According to PBE, CaF2 (Pnnm) has a cell volume V (6 atoms) of 99.04 Å³ and a volume per atom of 16.51 Å³.
At the rVV10 level, PbSe (P63/mmc) shows a cell volume V of 120.9 Å³ and a number of atoms in the cell of 4.
At the PBEsol level, Ag5 Al1 Zn2 (I4/mmm, #139) shows a unit cell volume (16 atoms) of 252.3 Å³ and a volume per atom of 15.77 Å³.
According to PBE, Co1 Ge2 Ni1 (Pmm2, #25) has a unit cell volume of 52.39 Å³ and a number of formula units Z of 1.
According to SevenNet-l3i5 (machine-learned potential), Fe1 Mn5 (P4/mmm, #123) has a unit-cell volume (6 atoms) of 63.99 Å³ and a volume per atom of 10.66 Å³.
According to r2SCAN+rVV10, La3 Te4 (I-43d, #220) has a unit cell volume (Z = 4) of 900.5 Å³.
At the PET-OMat-S (machine-learned potential) level, zinc-blende CuCl (F-43m) shows a unit cell volume of 157.7 Å³ and a number of formula units Z of 4.
According to r2SCAN, O11 Sr4 V4 (C2, #5) has a unit cell volume of 491.7 Å³, a number of atoms in the cell of 38 and a volume per atom of 12.94 Å³.
At the HSE06 level, MgYCuGa (F-43m) shows a volume of the unit cell of 309.4 Å³ and a number of atoms in the cell of 16.
According to r2SCAN, Hf2SiGeO8 (Pmma) has a unit cell volume (24 atoms) of 251.7 Å³.
According to MEAM (force field), MnCo2 (Cmcm) has a cell volume V of 135.0 Å³ and a number of atoms in the cell of 12.
At the LAK level, MgCdTe2 (P-4m2) shows a unit cell volume of 143.9 Å³, a number of formula units Z of 1 and a volume per atom of 35.99 Å³.
At the r2SCAN level, Cu1 Y1 Zn1 (Pnma, #62) shows a unit cell volume (Z = 4) of 222.5 Å³ and a volume per atom of 18.54 Å³.
According to r2SCAN, Pd2 Pt2 Ta3 (Cmmm, #65) has a unit cell volume (14 atoms) of 223.7 Å³.
According to EAM (force field), TaWMo (Fmm2) has a volume of the unit cell (12 atoms) of 196.8 Å³ and a volume per atom of 16.40 Å³.
According to r2SCAN+rVV10, Cl1 Ir1 Te2 (P21/m, #11) has a conventional cell volume of 212.2 Å³ and a number of formula units Z of 2.
According to r2SCAN, Bi16 O56 Ti15 Zr1 (P-1, #2) has a volume of the conventional unit cell of 1134 Å³ and a number of atoms in the cell of 88.
At the r2SCAN level, C2 Sb2 Zr3 (R-3m, #166) shows a unit cell volume (hexagonal axes, 21 atoms) of 413.7 Å³ and a volume per atom of 19.70 Å³.
According to r2SCAN, Al1 Ni4 Y1 (Cmmm, #65) has a unit cell volume (Z = 2) of 165.8 Å³.
At the r2SCAN level, O9 Ta2 Ti2 (C2/c, #15) shows a conventional cell volume (52 atoms) of 585.0 Å³.
At the r2SCAN level, BaSb2O6 (P-31m) shows a conventional cell volume of 142.5 Å³ and a number of atoms in the cell of 9.
According to r2SCAN, Al2 Co3 Ir2 Pt1 (Pmmm, #47) (remark: doubtful) has a unit cell volume (8 atoms) of 105.3 Å³ and a volume per atom of 13.16 Å³.
At the PBE level, BaSrZr2O6 (P4/mmm) shows a conventional cell volume of 148.3 Å³ and a number of atoms in the cell of 10.
At the PET-OMAD-S (machine-learned potential) level, As2 Sb1 Sn3 (Immm, #71) shows a unit cell volume (Z = 2) of 299.0 Å³.